DFT results

r2SCAN shifted to the HSE06 gap run on monoclinic KC₃O₄N₃ (C2/m, No. 12) finished: index of refraction at 589 nm for light polarized 45° from the c-axis = 1.57, principal refractive index at 589 nm (23° from a) = 2.49, refractive index nb at 589 nm = 3.78
r2SCAN shifted to the HSE06 gap run on NaCu2CmF8 (I422) finished: n(E ⊥ c) at 589 nm = 1.55, index of refraction along c at a wavelength of 589 nm = 1.59
r2SCAN shifted to the HSE06 gap run on quartz-type BAsO4 (P3121) finished: n(E ⊥ c) at 589 nm = 1.73, index of refraction along c at a wavelength of 589 nm = 1.76 [experimental value: BAsO4 (I-4): refractive index 1.681 (at 589 nm, in the basal plane), refractive index 1.69 (at 589 nm, along c)]
r2SCAN shifted to the HSE06 gap run on orthorhombic FrTaB₂O₆ (Pmn2₁, No. 31) finished: a-axis refractive index at 589 nm = 1.80, refractive index nb at 589 nm = 1.83, index of refraction along c at a wavelength of 589 nm = 1.81
r2SCAN shifted to the HSE06 gap run on monoclinic Sr₃CaTi₄O₁₂ (C2, No. 5) finished: refractive index nb at 589 nm = 2.30, index of refraction at 589 nm for light polarized 41° from the c-axis = 2.31, principal refractive index at 589 nm (22° from a) = 2.31
r2SCAN shifted to the HSE06 gap run on monoclinic BaIn₂(P₂O₇)₂ (C2/c, No. 15) finished: index of refraction at 589 nm for light polarized 29° from the c-axis = 1.65, refractive index nb at 589 nm = 1.66, principal refractive index at 589 nm (16° from a) = 1.67
r2SCAN+rVV10 shifted to the HSE06 gap run on monoclinic RbNaSrBr₄ (P2₁/m, No. 11) finished: refractive index nb at 589 nm = 1.69, principal refractive index at 589 nm (21° from a) = 1.70, index of refraction at 589 nm for light polarized 32° from the c-axis = 1.71
r2SCAN+U+rVV10 shifted to the HSE06 gap run on monoclinic Mg₅MnCl₁₂ (C2/m, No. 12) finished: refractive index at 589 nm normal to the ab plane = 1.73, refractive index nb at 589 nm = 1.76, a-axis refractive index at 589 nm = 1.76
r2SCAN+U shifted to the HSE06 gap run on orthorhombic CsCoO₂ (Cmce, No. 64) finished: a-axis refractive index at 589 nm = 2.14, refractive index nb at 589 nm = 1.89, index of refraction along c at a wavelength of 589 nm = 2.19